According to r2SCAN meta-GGA, tetragonal YBi2O4Cl (P4/mmm, No. 123) has an average Y Bader charge of 2.29 e, an average Bi Bader charge of 1.89 e, an average O Bader charge of -1.32 e and an average Cl Bader charge of -0.78 e. At the DFT (PBEsol) level, orthorhombic Nb2TaMo (Cmm2, No. 35) shows a B0 of 206 GPa. At the MACE-MPA-0 (machine-learned potential) level, orthorhombic ZrTi2O (Cmmm, No. 65) shows an atomic volume of 14.9 Å^3/atom. At the r²SCAN+rVV10 level, orthorhombic ordered InSb0.75P0.25 (Pmm2, No. 25) shows a solar absorptivity of the opaque material of 61 %, a VLT (10 nm film) of 33 %, an energy width ΔE of the hyperbolic window of 0.00 eV and an average interband ε₂ between 800 and 2500 nm of 2.6. According to r2SCAN meta-GGA, rhombohedral Ba2Mg(BO3)2 (R-3m, No. 166) has a static εr of 11.3. At the r²SCAN + spin-orbit coupling level, electron carriers in monoclinic CdC6O4Cl2·3H2O (C2/c, No. 15) (remark: The undoped crystal's own electrons and holes change the coefficient by 10 μV/K or more up to 10¹⁸ per cm³ at 900 K, and the second set's often at heavier doping and lower temperature too. Those values hang on the gap, and on giving electrons and holes the same relaxation time. r2SCAN usually makes a gap too narrow. HSE06 gives these bands a gap of 2.11 eV; The electrons are so heavy that they may hop rather than move in bands, which the calculation assumes) shows a Seebeck coefficient S at room temperature and doping concentration 1e+18 cm⁻³ of -679 μV K⁻¹, a Seebeck coefficient S at room temperature and doping concentration 1e+19 cm⁻³ of -481 μV K⁻¹ and a Seebeck coefficient S at room temperature and doping concentration 1e+20 cm⁻³ of -283 μV K⁻¹. At the r2SCAN meta-GGA level, ZrAg3In (Cmcm) shows an ε2 at 0.5 eV excluding the intraband (Drude) term of 42, an ε2 at 0.75 eV excluding the intraband (Drude) term of 33, an ε2 at 1 eV excluding the intraband (Drude) term of 30, an ε2 at 1.25 eV excluding the intraband (Drude) term of 25, an ε2 at 1.5 eV excluding the intraband (Drude) term of 21 and an ε2 at 2 eV excluding the intraband (Drude) term of 19. According to r2SCAN meta-GGA, orthorhombic KLiO (Pnma, No. 62) has a calculated smallest direct gap of 3.32 eV. According to DFT (PBEsol), M'-type YTaO4 (ε_biax = -1.5% in the (010) plane, all other strains zero) has a frequency of the lowest Γ-point optical mode (negative values denote imaginary frequencies) of 124.6 cm⁻¹, a mean clamped-ion dielectric constant of 4.726 and a direction-averaged n(0) of 2.174. At the PET-MAD-S 1.6 (machine-learned potential) level, rhombohedral Ag2Zn3 (R-3m, No. 166) shows an elastic constant C11 of 154.1 GPa, an elastic constant C12 of 69.80 GPa, an elastic constant C13 of 50.57 GPa, an elastic constant C33 of 174.3 GPa and an elastic constant C44 of 17.68 GPa. At the r2SCAN meta-GGA level, tetragonal Ce2NiO2Se2 (P-4m2, No. 115) shows a magnetization of 0.008 T and a DOS spin polarization at EF of 81 %. According to r2SCAN meta-GGA, orthorhombic Sc4ZrP5 (Immm, No. 71) has a zz component of the Zr electric-field-gradient tensor in its principal axis system of -1.31 ×10²¹ V/m², an asymmetry parameter of the electric field gradient at Zr of 0.21, a size of the Zr NMR quadrupolar coupling CQ of 5.57 MHz and a highest zero-field quadrupole resonance frequency of the Zr nuclei of 1.66 MHz. According to r2SCAN meta-GGA, K2NaPbF8 (P2/m) has a ΔE_hull of 52 meV/atom, a cohesive energy per atom of 3.47 eV atom⁻¹, a mass density of 3.95 g cm⁻³ and a formation energy per atom including spin-orbit coupling of -2.394 eV atom⁻¹. At the r²SCAN+rVV10 level, CoAlSi2Te6 (R3) shows an interlayer sliding barrier of 1.35 meV/Å^2. According to r2SCAN meta-GGA, Sc5Al3 (C2/m) has a density of states N(E) averaged over approximately EF ± 0.4 eV of 0.939 states/eV per atom. At the DFT-LDA level, rhombohedral ordered Sn0.6Si0.3Ge0.1 (R3m, No. 160) (under uniaxial strain of -1% in the [11-20] direction) shows an atomic volume of 27.3 Å^3/atom. According to r2SCAN meta-GGA, orthorhombic GdFeB4 (Pbam, No. 55) has a magnetic moment per atom of 0.91 μB/atom. In the lab, bulk KO3I (P1) shows an optical gap of 4.02 eV (single crystal, 298 K, optical absorption edge). According to HSE06@PBE, the (11-20) surface of rhombohedral KO3I (R3m) (6.2 Å film) has a calculated direct band gap of 4.776 eV. According to r²SCAN+rVV10, Mg2CdBi2 (P21/m) has a calculated energy band gap of 0.00 eV. According to r²SCAN+rVV10, monoclinic Sr3IrSb3 (C2/m, No. 12) has an average atomic basin volume of strontium from Bader analysis of 20.6 Å3, an average atomic basin volume of iridium from Bader analysis of 29.1 Å3 and an average atomic basin volume of antimony from Bader analysis of 40.0 Å3. At the r²SCAN+rVV10 level, tetragonal Tl2CdSiSe4 (I-42m, No. 121) shows a calculated smallest direct gap of 1.05 eV and a bandgap calculated with spin–orbit coupling (SOC) of 0.83 eV. At the r²SCAN, harmonic level, orthorhombic BaZnOSe (Cmcm, No. 63) shows a softest optical mode frequency at the Γ point (r2SCAN, negative for an unstable mode) of 58 cm⁻¹, a highest Γ-point phonon frequency without LO-TO splitting (r2SCAN) of 596 cm⁻¹, a lowest wavenumber of the cell-doubling phonons calculated with r2SCAN (negative if imaginary) of 38 cm⁻¹, a max. imag. phonon freq. (r2SCAN, listed as negative, 0 if none) of 0 cm⁻¹, a max. phonon freq. (r2SCAN) of 625 cm⁻¹ and a centre of gravity of the r²SCAN vibrational density of states of 177 cm⁻¹. According to r2SCAN meta-GGA, YAgTe2 (P-421m) (remark: signs depend on the cell's orientation) has a SHG tensor component d14 of -0.88 pm/V. At the PET-OMat-S (machine-learned potential) level, Co2IrPd (P21/m) shows a frequency of the lowest Γ-point optical mode (negative values denote imaginary frequencies) of 59.72 cm⁻¹. According to HSE06 hybrid DFT, Cl substituting for O (next to 2 Ag) in Ba2AgO3 (Immm) (1 in 15) (remark: doubtful: the cells may differ in a second way, such as a distortion that only some of them made, so their differences needn't come from the stated change) has a substitution energy E_sub of 0.20 eV. At the M05 level, monoclinic Cd2TaN3 (C2/m, No. 12) (+2.4% uniaxial deformation along [100], cell otherwise fixed) shows a calculated direct band gap of 2.900 eV. At the r2SCAN meta-GGA level, orthorhombic Sc3Cu4Si4 (Immm, No. 71) shows an unscreened plasma frequency ωp from the r²SCAN functional of 3.17 eV, an electrical resistivity of a square nanowire 8 nm wide at room temperature (r2SCAN) of 31.8 μΩ-cm, an electrical resistivity due to phonon scattering at 77 K, calculated with Ziman's formula and the r2SCAN functional of 1.90 μΩ-cm, a Drude mean free time of electrons at room temperature from the r2SCAN functional of 29.3 fs, a phonon-limited temperature coefficient of resistivity α (r2SCAN, 300 K) of 0.391 % per K and a ratio of the largest to the smallest principal resistivity of 2.47. At the HSE06+D3 level, chalcopyrite LiInTe2 (I-42d, No. 122) shows an atomic volume of 30.8 Å^3/atom. At the r²SCAN+U level, monoclinic MnIn(BF4)F2 (C2, No. 5) shows an asymptotic Curie temperature of -0.66 K. At the r²SCAN+rVV10 level, a marcasite-type OsSb2 (010)/cubic InP (110) junction shows an interfacial work of separation of 1.36 J/m2, a shortest film–substrate distance of 2.46 Å and an interface dipole of 0.00 eV. At the r²SCAN+U level, the (100) surface of HfVO4 (I41md) (ending in O over O and Hf2V2O4, from the bulk band edges) shows a surface EA of 5.05 eV. According to r2SCAN meta-GGA, Ni8N (Fm-3m) has an ε2 at 0.5 eV excluding the intraband (Drude) term of 131, an ε2 at 0.75 eV excluding the intraband (Drude) term of 67, an ε2 at 1 eV excluding the intraband (Drude) term of 53, an ε2 at 1.25 eV excluding the intraband (Drude) term of 30, an ε2 at 1.5 eV excluding the intraband (Drude) term of 27 and an ε2 at 2 eV excluding the intraband (Drude) term of 20.